Calculated properties

Au2CuO4 in Fddd | r2SCAN meta-GGA | unit cell volume (Z = 8): 736.4 Å³ | volume per atom: 13.15 Å³
copper nickel tin sulfide in I-4 | DFT (PBEsol) | unit cell volume: 294.3 Å³ | number of formula units Z: 2
Cu2V4O11 in P-1 | r2SCAN meta-GGA | unit cell volume (17 atoms): 208.8 Å³
TaNbW2S8 in Cmmm | DFT-LDA | unit cell volume (24 atoms): 449.5 Å³
CuPt-ordered InGaAs2 in R3m | PBE+D3(BJ) | unit cell volume (hexagonal axes): 309.2 Å³ | number of atoms in the cell: 12
Zn4S3Se in R3m | DFT (PBE) | unit cell volume (hexagonal axes): 504.4 Å³ | number of atoms in the cell: 24
Mn3CoPtNi in P4mm | SevenNet-l3i5 (machine-learned potential) | unit cell volume (Z = 1): 78.97 Å³ | volume per atom: 13.16 Å³
Sc4YSi3 in Cmcm | DFT (PBE) | unit cell volume (32 atoms): 658.9 Å³
tungsten sulfoselenide in P-3m1 | HSE06+D3 | unit cell volume: 106.9 Å³ | number of formula units Z: 2
half-Heusler BiPtDy | MACE-MPA-0 (machine-learned potential) (remark: not the ground state) | unit cell volume (Z = 4): 303.6 Å³
Sn2TiS2Se4 in C2/m | rVV10 | unit cell volume: 442.9 Å³ | number of formula units Z: 2 | volume per atom: 24.61 Å³
Rb2TaCl6 in Fm-3m | r2SCAN+SOC | unit cell volume: 1022 Å³ | number of formula units Z: 4 | volume per atom: 28.39 Å³
HfCu2BaSe4 in I222 | r2SCAN meta-GGA | unit cell volume: 434.9 Å³ | number of formula units Z: 2 | volume per atom: 27.18 Å³
AuAg in R-3m | DFT (PBEsol) | unit cell volume (hexagonal axes): 100.7 Å³ | number of atoms in the cell: 6
Hf4Ba5S13 in I4/mmm | HSEsol | unit cell volume (44 atoms): 1100 Å³
potassium hexaiodotellurate in Fm-3m | r2SCAN50 | unit cell volume: 1546 Å³ | number of formula units Z: 4
K6OTe2 in Fm-3m | DFT (PBEsol) | unit cell volume (Z = 4): 1182 Å³
HgPbAg2Te4 in R-3m | r2SCAN+rVV10 | unit cell volume (hexagonal axes): 652.6 Å³ | number of atoms in the cell: 24 | volume per atom: 27.19 Å³
cesium tetrafluoroaurate in Pm-3m | r2SCAN meta-GGA | unit cell volume: 565.0 Å³ | number of formula units Z: 3
SnScBa2O6 in Fm-3m | r2SCAN meta-GGA | unit cell volume: 575.2 Å³ | number of atoms in the cell: 40
Al6GaInP4As4 in Imm2 | r2SCAN meta-GGA | unit cell volume (32 atoms): 711.5 Å³
ScTiTaO6 in C2/m | DFT (PBEsol) | unit cell volume (36 atoms): 406.1 Å³
TaLaSr2O6 in R-3 | AM05 | unit cell volume (hexagonal axes, Z = 3): 454.9 Å³
ScNiGa in P63/mmc | r2SCAN meta-GGA | unit cell volume (Z = 2): 93.15 Å³
AlScYN3 in P3m1 | PET-MAD-S 1.6 (machine-learned potential) | unit cell volume (6 atoms): 68.19 Å³
Zr3VN4 in Cmmm | MACE-MPA-0 (machine-learned potential) | unit cell volume (16 atoms): 183.1 Å³
AlLu in Pm-3m | SevenNet-l3i5 (machine-learned potential) | unit cell volume: 43.56 Å³ | number of formula units Z: 1
V2RuTiN4 in P3m1 | BEEF-vdW | unit cell volume (Z = 1): 86.82 Å³
EuTaCN in R3m | r2SCAN meta-GGA | unit cell volume (hexagonal axes, 12 atoms): 158.6 Å³
CdPb2I6 in P-31m | r2SCAN+rVV10 | unit cell volume (Z = 1): 365.4 Å³ | volume per atom: 40.60 Å³
Sn2AuNi in Pmmn | r2SCAN meta-GGA | unit cell volume: 160.3 Å³ | number of atoms in the cell: 8
ζ-Nb4C3 | PET-OMAD-S (machine-learned potential) | unit cell volume (hexagonal axes): 258.3 Å³ | number of formula units Z: 3